First-principles data

1. Cd₅ZnSe₂Te₄ (space group P3m1): r²SCAN formation enthalpy -0.61 eV atom⁻¹
2. calcium tantalum sulfide CaTa₃S₆ (space group P6₃/mcm): r²SCAN formation enthalpy -1.54 eV atom⁻¹
3. Ga6PSb5 (space group Pmm2): r²SCAN formation enthalpy -0.25 eV atom⁻¹
4. vanadium chromium gallium nitride VCrGaN (space group P3̄m1): r²SCAN formation enthalpy -0.67 eV atom⁻¹